Simulation summary

According to r²SCAN, NiHf2Si2 (#127) has a bare plasma frequency ωpl of 2.82 eV, an rms band velocity at the Fermi level of 3.61 ×10⁵ m/s, a ρ0 × λ of 25.1 ×10⁻¹⁶ Ω m², a smallest principal plasma frequency of 2.78 eV, a plasma frequency along the direction where it is highest of 2.88 eV and a resistivity × MFP along the best axis of 24.0 ×10⁻¹⁶ Ω m².
At the r²SCAN level, Pt3Zr7 (#186) shows a bare plasma frequency ωpl of 1.45 eV, an rms band velocity at the Fermi level of 1.19 ×10⁵ m/s, a ρ0 × λ of 31.4 ×10⁻¹⁶ Ω m², a smallest principal plasma frequency of 1.37 eV, a plasma frequency along the direction where it is highest of 1.59 eV and a resistivity × MFP along the best axis of 28.1 ×10⁻¹⁶ Ω m².
At the r²SCAN level, Au4Pd3Ti2 (#12) shows a bare plasma frequency ωpl of 2.98 eV, an rms band velocity at the Fermi level of 3.66 ×10⁵ m/s, a ρ0 × λ of 22.0 ×10⁻¹⁶ Ω m², a smallest principal plasma frequency of 2.51 eV, a plasma frequency along the direction where it is highest of 3.43 eV and a resistivity × MFP along the best axis of 17.3 ×10⁻¹⁶ Ω m².
At the r²SCAN level, Ti5Nb2Mo5 (C2/m) shows a bare plasma frequency ωpl of 3.78 eV, an rms band velocity at the Fermi level of 3.06 ×10⁵ m/s, a ρ0 × λ of 11.7 ×10⁻¹⁶ Ω m², a smallest principal plasma frequency of 2.90 eV, a plasma frequency along the direction where it is highest of 4.24 eV and a resistivity × MFP along the best axis of 9.93 ×10⁻¹⁶ Ω m².